Simulation summary

Calculations on GeHfNi (space group F-43m, no. 216) with r2SCAN+rVV10 yield a net magnetic moment of 0.00 μB/atom.

With r²SCAN, we obtain for Fe3Co5 (space group Amm2) a net magnetic moment of 2.25 μB/atom.

With r²SCAN, we obtain for CeFeH8Li2 (space group P2/m, no. 10) a net magnetic moment of 0.00 μB/atom.

With r²SCAN, we obtain for Ag8Sc2TiZr (space group I4/mmm, no. 139) a net magnetic moment of 0.12 μB/atom.

With r²SCAN, we obtain for GeInLa3 (space group Fmmm, no. 69) a net magnetic moment of 0.11 μB/atom.

With HSE06, we obtain for BiLa2NO3TeTh2 (space group Pm, no. 6) a net magnetic moment of 0.00 μB/atom.

Calculations on Ga2O11Si4 (space group P1, no. 1) with r2SCAN+rVV10 yield a net magnetic moment of 0.00 μB/atom.

With r2SCAN+U, we obtain for Fe4La3O12Y (space group Pm, no. 6) a net magnetic moment of 0.00 μB/atom.

With r²SCAN, we obtain for AgCa6Si2 (space group Immm, no. 71) a net magnetic moment of 0.05 μB/atom.

Calculations on AgEuF4 (space group I41/amd, no. 141) with r²SCAN (remark: the magnetic order is undecided) yield a net magnetic moment of 1.00 μB/atom.

Calculations on manganous fluoride (MnF2) (space group Pbcn, no. 60) with r2SCANh yield a net magnetic moment of 0.00 μB/atom.

Calculations on Hf3FeNi12 (space group P4/mmm) with r²SCAN yield a net magnetic moment of 0.00 μB/atom.

Calculations on Be2CrCuO4 (space group P-3m1, no. 164) with r2SCAN+U yield a net magnetic moment of 0.00 μB/atom.

With r²SCAN, we obtain for V14MoRu (space group P4/mmm) a net magnetic moment of 0.16 μB/atom.

With r2SCAN+U+rVV10, we obtain for cupric chromate (CuCrO4) (space group Cmcm, no. 63) a net magnetic moment of 0.00 μB/atom.

Calculations on Co3Pt2Rh3 (space group Pmm2, no. 25) (in the unit cell of Fe3Co3Pt2) with SOGGA yield a net magnetic moment of 0.93 μB/atom.